Calculated properties

* intermetallic V2CrCo3Ga2 in Pn-3m, #224: r2SCAN plasma frequency 2.14 eV, rms electron group velocity at EF 2.54 ×10⁵ m/s, resistivity–mean free path product (ρλ) 29.7 ×10⁻¹⁶ Ω m², current spin polarisation P 97 %